{"formula": "BiIn4", "sg": "Cmce", "xc": "r2SCAN+rVV10", "cell volume (Z = 4) [Å³]": 577.0}
{"formula": "PHClF", "sg": "P-1", "xc": "r2SCAN+D4", "cell volume [Å³]": 153.3, "number of atoms in the cell": 8}